DFT results

r2SCAN+rVV10 predicts that Cs2HgF [C2/m] has a cell volume of 615.8 Å³ and a number of atoms in the cell of 16.
r²SCAN predicts that Ba3PCl3 [Pm-3m] has a volume of the conventional unit cell (Z = 1) of 261.9 Å³.
r2SCAN+rVV10+SOC gives Ti6TaAl5 [Cmmm] a cell volume (24 atoms) of 387.9 Å³.
r2SCAN+rVV10 gives SnS2 (tin disulfide) [I-42d] a unit cell volume of 324.2 Å³ and a number of atoms in the cell of 12.
PBEsol gives NbMoSi3C5 [R3m] a volume of the unit cell (hexagonal axes) of 345.8 Å³, a number of atoms in the cell of 30 and a volume per atom of 11.53 Å³.
SevenNet-l3i5 (machine-learned potential) gives Ni4MgSi [P-6m2] a cell volume (6 atoms) of 69.71 Å³.
PBEsol predicts that Mg4GaPb [Fd-3m] has a unit cell volume of 2340 Å³ and a number of atoms in the cell of 96.
r²SCAN predicts that TlPF6 (thallium hexafluorophosphate) [Fm-3m] has a cell volume (Z = 4) of 696.6 Å³ and a volume per atom of 21.77 Å³.
PET-OMat-S (machine-learned potential) predicts that HfV2In [P4/mmm] (remark: not the ground state) has a cell volume V (4 atoms) of 69.56 Å³.
MACE-MPA-0 (machine-learned potential) predicts that Y12AlSn3 [P4/mmm] has a unit cell volume (16 atoms) of 457.2 Å³ and a volume per atom of 28.57 Å³.
r2SCAN+SOC predicts that Ta2WGe2 [P4/mbm] has a conventional cell volume of 160.4 Å³ and a number of atoms in the cell of 10.
vdW-DF gives HfZrS4 [P2/m] a unit cell volume of 295.8 Å³ and a number of formula units Z of 2.
r2SCAN+rVV10 predicts that SrLa3Te4 [Pm-3m] has a volume of the unit cell (8 atoms) of 274.1 Å³ and a volume per atom of 34.26 Å³.
MACE-MPA-0 (machine-learned potential) predicts that Re6CoNi [P-6m2] has a cell volume (8 atoms) of 112.6 Å³ and a volume per atom of 14.07 Å³.
BEEF-vdW predicts that CuPt-ordered In0.5Ga0.5P [R3m] has a unit-cell volume (hexagonal axes) of 286.2 Å³ and a number of atoms in the cell of 12.
PBE+D3(BJ) predicts that Pt2Mo2Se5Te3 [P3m1] has a unit-cell volume of 257.5 Å³ and a number of formula units Z of 1.
PBEsol gives Sr2AgCuSe4 [C2/m] a cell volume of 418.4 Å³ and a number of formula units Z of 2.
r2SCAN+rVV10 predicts that YC [C2/m] has a unit cell volume (32 atoms) of 533.4 Å³.
PET-OMat-S (machine-learned potential) gives Au3In [Pmmn] a conventional cell volume (Z = 2) of 150.9 Å³.
r²SCAN gives MnFe7C [I-4m2] a conventional cell volume of 203.6 Å³ and a number of formula units Z of 2.
PET-OMat-S+D3(BJ) (machine-learned potential) gives ScN (scandium nitride) [P-6m2] a volume of the conventional unit cell of 23.09 Å³, a number of formula units Z of 1 and a volume per atom of 11.54 Å³.
r²SCAN predicts that NaPS2 [C2/c] has a unit cell volume of 345.3 Å³, a number of formula units Z of 4 and a volume per atom of 21.58 Å³.
PBEsol+D3 gives Na2Se (sodium selenide) [Fdd2] a cell volume V (Z = 8) of 566.9 Å³.
r²SCAN predicts that Ba2NbMoO6 [Fm-3m] has a volume of the unit cell of 549.6 Å³ and a number of atoms in the cell of 40.
r²SCAN gives BaMgHgAs2 [I-4m2] a unit cell volume (10 atoms) of 260.5 Å³ and a volume per atom of 26.05 Å³.
r2SCAN+rVV10 predicts that Ta2CSb2 [P-3m1] has a unit cell volume (Z = 1) of 95.45 Å³.
PBEsol gives Ba2Sr2In3GaAl4 [I4mm] a unit cell volume of 677.9 Å³ and a number of atoms in the cell of 24.
PBE predicts that W2CrO9 [Cmmm] has a cell volume (24 atoms) of 351.0 Å³.
r2SCANh gives LiCuAl2Se4 [I-42m] a cell volume (16 atoms) of 352.3 Å³.
r²SCAN gives Ge2BiSbSe5 [Cm] a volume of the unit cell (18 atoms) of 496.2 Å³.
PBEsol predicts that ordered Sn0.5Si0.5O2 [P2] has a unit cell volume of 251.7 Å³, a number of atoms in the cell of 18 and a volume per atom of 13.99 Å³.
MACE-MPA-0 (machine-learned potential) gives Mn6AuAlC2 [P4/mmm] a unit-cell volume of 119.1 Å³ and a number of formula units Z of 1.